[DFT-PBEsol] In2AlP3 (Imm2): volume per atom = 23.6 A^3/atom